First-principles data

r²SCAN predicts that CoNiTi4 (space group P4/mcc, No. 124) has a titanium 3d density of states at the Fermi energy per eV per titanium atom of 1.28, a cobalt 3d density of states at the Fermi energy per eV per cobalt atom of 0.64 and a nickel 3d density of states at the Fermi energy per eV per nickel atom of 0.32.
r²SCAN predicts that Ir3Ti5 (space group P6_3/mcm, No. 193) has a titanium 3d density of states at the Fermi energy per eV per titanium atom of 1.31 and an iridium 5d density of states at the Fermi energy per eV per iridium atom of 0.23.
r2SCAN+rVV10 predicts that AuBi2Sm (space group P4/nmm, No. 129) has a samarium 5d density of states at the Fermi energy per eV per samarium atom of 0.30, a gold 5d density of states at the Fermi energy per eV per gold atom of 0.052, a bismuth 6s density of states at the Fermi energy per eV per bismuth atom of 0.029 and a bismuth 6p density of states at the Fermi energy per eV per bismuth atom of 0.37.
r²SCAN predicts that Zr4V4Ni3Ru (space group Amm2) has a zirconium 4d density of states at the Fermi energy per eV per zirconium atom of 0.66, a vanadium 3d density of states at the Fermi energy per eV per vanadium atom of 0.91, a nickel 3d density of states at the Fermi energy per eV per nickel atom of 0.49 and a ruthenium 4d density of states at the Fermi energy per eV per ruthenium atom of 0.25.